Computed values

Ba4 Cl2 Se3 (#166) | r2SCAN | ΔE_f -2.55 eV per atom
Lu1 Mn4 Si2 (#136), transition: Néel | PBE force theorem | Weiss constant θ from force-theorem J_ij -573 K
Co1 Fe1 Hf2 Sb2 (#122) | PBE | atomic volume 18.9 Å³/atom
zinc-blende gallium monoarsenide, (001)-plane biaxial strain: +3% | GFN1-xTB (tight binding) | strain energy 10.09 meV atom⁻¹ | direction-averaged in-plane stress σ_ip (positive for tension) 2.180 GPa